{"compound": "FeVO₄·H₂O", "space_group": "P1̄, #2", "system": "(010) facet, outermost layer H (out of OH), subsurface O, H, O (out of OH) and Fe", "method": "r²SCAN+U", "offset of occupied surface levels above the VB edge [eV]": 0.16, "mean of the two principal surface stresses (tension positive) [N/m]": 0.6}
{"compound": "In₃W₄Se₁₁", "space_group": "P3̄, #147", "method": "HSE06 hybrid DFT", "calculated min. direct gap [eV]": 1.83, "calculated E_g^SOC [eV]": 1.37}
{"compound": "LaAuZn", "space_group": "Pnma, #62", "method": "r²SCAN+SOC", "remark": "doubtful: it includes the strain energy of another functional's geometry", "heat of formation [eV per atom]": -0.75}
{"compound": "TiW", "space_group": "Cmmm, #65", "method": "r2SCAN meta-GGA", "hull distance [meV per atom]": 68, "E_coh [eV per atom]": 6.31, "D_calc [g/cc]": 12.02}